Calculated properties

Q: What does hybrid DFT (HSE06) give for H_{i} in hexagonal YInO3 (space group #185)?
A: The (+/-) level relative to the valence band maximum is 3.40 eV and the (+/-) level's depth below the conduction band minimum is 0.18 eV.

Q: What does DFT (r2SCAN) give for rhombohedral LaSc2Ag2In2 (space group #166)?
A: The real permittivity ε′ at 633 nm is 1.5 and the ε″(633 nm) is 19.

Task: estimate the DFT (r2SCAN) result for monoclinic Na2ZnGe2S6 (space group #9) (remark: without LO-TO splitting).
Answer: ω_max(Γ) 438 1/cm

Q: What does DFT (r2SCAN) give for rhombohedral Ba2Pd17(10-11) surface (space group #166)?
A: The meta-GGA (r2SCAN) adsorption energy for *H is -0.70 eV, the meta-GGA (r2SCAN) adsorption energy for *O is 0.68 eV and the hydrogen adsorption energy minus oxygen adsorption energy with the r2SCAN meta-GGA functional is -1.38 eV.

Task: estimate the hybrid DFT (HSE06) result for a Si_{Hf}-v_{Zr} pair in ordered Hf0.5Zr0.5O2 (space group #7) (ordered mixed crystal) (remark: the host may rearrange around Si_Hf–v_Zr(-1); Si_Hf–v_Zr(-4) may not be converged; Si_Hf–v_Zr can rearrange into a lower defect).
Answer: (-/4-) level relative to the valence band maximum 1.62 eV and (-/4-) level's depth below the conduction band minimum 3.96 eV

Q: What does DFT (r2SCAN) give for tetragonal SrMnRhP2 (space group #119)?
A: The manganese 3d occupation number per atom is 5.8, the Mn 3d-band center vs. E_F (occupied states) is -2.88 eV, the rhodium 4d occupation number per atom is 8.4, the Rh 4d-band center vs. E_F (occupied states) is -3.45 eV, the phosphorus 3p occupation number per atom is 4.0 and the P 3p-band center vs. E_F (occupied states) is -4.04 eV.

Task: estimate the DFT (r2SCAN) result for Ca4IrSn (space group C2/c).
Answer: minimum calcium–iridium bond distance d_min 2.93 angstrom and minimum calcium–tin bond distance d_min 3.25 angstrom

Task: estimate the r²SCAN+rVV10 result for the interface between Os(0001) and TiN(110).
Answer: interface separation energy 4.16 J m⁻², work of adhesion W_ad (at most 2γ_metal) 4.16 J m⁻², θ_c 81.8 degrees and metal–substrate distance 2.11 angstrom

Q: What does DFT (r2SCAN) give for the InAlAs2(001)–Re interface?
A: The areal energy density of the interface is 1.48 J m⁻².

Task: estimate the r²SCAN+rVV10 result for orthorhombic Ho2Te5 (space group #63).
Answer: 11 component of the elastic stiffness tensor in Voigt notation 105 GPa, 12 component of the elastic stiffness tensor in Voigt notation 16.0 GPa, 13 component of the elastic stiffness tensor in Voigt notation 71.7 GPa, 22 component of the elastic stiffness tensor in Voigt notation 77.4 GPa, 23 component of the elastic stiffness tensor in Voigt notation 16.5 GPa and 33 component of the elastic stiffness tensor in Voigt notation 105 GPa

Q: What does DFT (r2SCAN) give for Ag5Zn (space group Cm)?
A: The silver 4d occupation number per atom is 9.9, the Ag 4d-band center vs. E_F (occupied states) is -4.89 eV, the zinc 3d occupation number per atom is 10 and the Zn 3d-band center vs. E_F (occupied states) is -7.67 eV.

Q: What does r²SCAN+rVV10 give for monoclinic Cs2NiVS4 (space group #15)?
A: The electron density-of-states effective mass is 8.6 m₀, the effective conduction band density of states (300 K) is 6.3e+20 cm⁻³, the energy difference from the first conduction band to the next with the same spin is 0.00 eV, the hole mass is 11 m₀, the valence-band density-of-states effective mass is 13 m₀ and the effective density of states for holes at T = 300 K is 1.2e+21 cm⁻³.

Task: estimate the r²SCAN+rVV10 result for trigonal Eu2GeI6 (space group #162).
Answer: E_hull 18 meV atom⁻¹, cohesive energy (E_coh) 3.27 eV atom⁻¹, mass density 5.11 g cm⁻³ and formation energy with SOC -1.303 eV atom⁻¹

Task: estimate the DFT (r2SCAN) result for rhombohedral CaBi2GaO6 (space group #146).
Answer: EFG tensor eigenvalue V_zz for Ca 1.80 ×10²¹ V/m², Ca quadrupolar asymmetry parameter η_Q 0.00, modulus of the calcium nuclear quadrupole coupling e²Qq/h 1.77 MHz, highest ν_NQR(Ca) 0.380 MHz, EFG tensor eigenvalue V_zz for Ga 1.88 ×10²¹ V/m² and Ga quadrupolar asymmetry parameter η_Q 0.00

Task: estimate the DFT (r2SCAN) result for tetragonal Ca2BiF (space group #129).
Answer: minimum calcium–fluorine bond distance d_min 2.37 angstrom and minimum bismuth–fluorine bond distance d_min 3.24 angstrom

Q: What does DFT (r2SCAN) give for orthorhombic Y3Al3Sn2 (space group #63)?
A: The shear modulus G is 42.6 GPa, the Young's modulus of elasticity is 106 GPa, the Poisson's ratio ν is 0.25, the mass density is 5.13 g cm⁻³, the hydrostatic bulk modulus is 70.7 GPa and the A_U is 0.74.